DFT results

- Y4Zn2S (C2/m): DFT (r2SCAN) magnetic moment 0.00 μB/formula unit
- BeNiF6 (Pbca, no. 61): r2SCAN+rVV10 magnetic moment 0.00 μB/formula unit
- Ca2CuO3 (Immm, no. 71): DFT (r2SCAN) magnetic moment 0.00 μB/formula unit
- Rb2Ti2O5 (C2/m, no. 12): DFT (r2SCAN) magnetic moment 0.00 μB/formula unit
- VMo4GeB2 (I4/mcm): DFT (r2SCAN) magnetic moment 0.00 μB/formula unit
- NbO2(OCN) (P21, no. 4): rev-vdW-DF2 magnetic moment 0.00 μB/formula unit
- FeRh10B3 (Fm-3m, no. 225): DFT (r2SCAN) magnetic moment 8.17 μB/formula unit
- Ru2CoNi (P2/m, no. 10): DFT-PBE (remark: another spin order may be lower) magnetic moment 1.43 μB/formula unit
- Ba3Tl2P4 (C2/c, no. 15): DFT (r2SCAN) magnetic moment 0.00 μB/formula unit
- CoPdZrO6 (P312, no. 149): DFT (r2SCAN) magnetic moment 0.00 μB/formula unit
- Bi2Zn13SnO8F24 (P2/m, no. 10): r2SCAN+rVV10 magnetic moment 0.00 μB/formula unit
- Ba4MnCuSi6 (Fmm2, no. 42): r2SCAN+rVV10 (remark: not the ground state) magnetic moment 4.25 μB/formula unit
- PoTeSe (Pmn21, no. 31): rev-vdW-DF2 magnetic moment 0.00 μB/formula unit
- Tl2AgVSe4 (Fddd): r2SCAN+rVV10 magnetic moment 0.00 μB/formula unit
- LiGdCoH6 (F-43m, no. 216): DFT (r2SCAN) magnetic moment 0.00 μB/formula unit
- Cr2PaNpO8 (C2, no. 5): r2SCAN+U magnetic moment 2.00 μB/formula unit
- MoRu3 (P63/mmc, no. 194): DFT (r2SCAN) magnetic moment 0.00 μB/formula unit
- Hg2PdI6 (P-1, no. 2): vdW-DF3-opt2 magnetic moment 0.00 μB/formula unit
- Na2MoF6 (P42/mnm, no. 136): r2SCAN+U magnetic moment 2.00 μB/formula unit
- CuBr2·4H2O (P21/c, no. 14): r2SCAN+rVV10 magnetic moment 0.00 μB/formula unit
- BiCu(PO4)2 (P21/m): r2SCAN+U magnetic moment 0.00 μB/formula unit
- VW2MoSe8 (P-6m2, no. 187): DFT (LDA) (remark: another spin order may be lower) magnetic moment 0.51 μB/formula unit
- CrOCl (P2/c, no. 13): hybrid DFT (HSE06) magnetic moment 0.00 μB/formula unit
- Ta3VS6Se2 (P3m1, no. 156): DFT (r2SCAN) (remark: doubtful: a missing or small moment may come from starting with too little spin, or none; another spin order may be lower) magnetic moment 0.95 μB/formula unit